| Formula | Symmetry | Functional | Remark | Result |
|---|---|---|---|---|
| cubic Pb₆SiO₈ | F-43m, No. 216 | DFT (PBEsol) | - | cell volume (60 atoms) 1181 Å³; volume per atom 19.68 Å³ |
| orthorhombic barium phosphide (Ba₅P₄) | Pnma, No. 62 | CHGNet 0.3.0+D3(BJ) (machine-learned potential) | doubtful | volume of the conventional unit cell 1142 Å³; number of atoms in the cell 36 |
| tetragonal ordered Mg₀.₅Zn₀.₅O | P4/mmm, No. 123 | MACE-MPA-0 (machine-learned potential) | - | cell volume (4 atoms) 39.78 Å³; volume per atom 9.944 Å³ |
| monoclinic sodium silver bromide (Na₂Ag₃Br₅) | C2/m, No. 12 | MACE-MPA-0 (machine-learned potential) | - | cell volume 521.4 Å³; number of atoms in the cell 20 |
| orthorhombic rubidium cadmium oxide (Rb₂CdO₂) | Pbcn, No. 60 | SevenNet-0 (machine-learned potential) | - | volume of the conventional unit cell 447.8 Å³; number of formula units Z 4 |
| RbGe2Cl5 | Ama2 | r²SCAN+rVV10 | - | cell volume V (32 atoms) 921.6 Å³ |
| tetragonal In-Au-Cu-Sn compound InAuCu₂Sn₈ | I4/mmm, No. 139 | r2SCAN meta-GGA | - | unit cell volume 599.8 Å³; number of formula units Z 2 |
| rock-salt BaO | - | HSE06 hybrid DFT | - | unit cell volume (Z = 4) 169.2 Å³ |
| tetragonal lithium gallium aluminum telluride (Li₂GaAlTe₄) | I-4, No. 82 | r²SCAN+rVV10 | - | unit cell volume 473.1 Å³; number of formula units Z 2; volume per atom 29.57 Å³ |
| CdSc2S4 | Fd-3m | PET-MAD-S 1.6+D3(BJ) (machine-learned potential) | - | cell volume (56 atoms) 1231 Å³ |
| tetragonal Ga₃PSb₂ | I-4m2, No. 119 | DFT (PBEsol) | - | volume of the unit cell 306.1 Å³; number of atoms in the cell 12; volume per atom 25.51 Å³ |
| Al2Si | P-3m1 | rVV10 | - | cell volume V 57.54 Å³; number of atoms in the cell 3 |
| triclinic lithium mercury gallium iodide (Li₂HgGa₂I₆) | P-1, No. 2 | r²SCAN+rVV10 | - | conventional cell volume (Z = 1) 387.4 Å³; volume per atom 35.22 Å³ |
| trigonal barium strontium oxide (BaSr₂O₃) | P-3m1, No. 164 | r2SCAN meta-GGA | - | unit cell volume (6 atoms) 111.5 Å³ |
| orthorhombic cobalt chromium phosphide (CoCrP₂) | Pmc2₁, No. 26 | r²SCAN+rVV10 | - | cell volume V 94.48 Å³; number of formula units Z 2 |
| rhombohedral Mg₂SeS | R-3m, No. 166 | HSEsol | - | unit cell volume (hexagonal axes) 223.1 Å³; number of formula units Z 3 |
| tetragonal Sc-Ru-Fe compound Sc₂RuFe | P4/mmm, No. 123 | DFT (PBEsol) | - | unit cell volume 62.12 Å³; number of atoms in the cell 4 |
| rhombohedral Th₂O₂NF | R3m, No. 160 | HSE06 hybrid DFT | - | cell volume (hexagonal axes, 18 atoms) 268.2 Å³; volume per atom 14.90 Å³ |
| monoclinic lithium lead hafnium sulfide (Li₂Pb₃HfS₆) | C2/m, No. 12 | r2SCAN meta-GGA | - | unit cell volume 542.6 Å³; number of atoms in the cell 24 |
| Si3As4 | P-43m | PET-OMat-S (machine-learned potential) | - | cell volume V 154.7 Å³; number of formula units Z 1 |
| alpha-CsCl | Pm-3m, No. 221 | PBEsol+D3(BJ) | - | cell volume 63.33 Å³; number of atoms in the cell 2 |
| orthorhombic cesium niobium oxide (CsNb₂O₅) | Pnma, No. 62 | r2SCAN meta-GGA | - | unit cell volume (32 atoms) 519.7 Å³; volume per atom 16.24 Å³ |
| orthorhombic strontium oxide (SrO₂) | Immm, No. 71 | r2SCAN meta-GGA | - | unit cell volume 91.26 Å³; number of atoms in the cell 6; volume per atom 15.21 Å³ |
| tetragonal zinc magnesium tungsten oxide (Zn₂MgWO₆) | I4/m, No. 87 | PET-MAD-S 1.6 (machine-learned potential) | - | unit cell volume (20 atoms) 215.9 Å³; volume per atom 10.79 Å³ |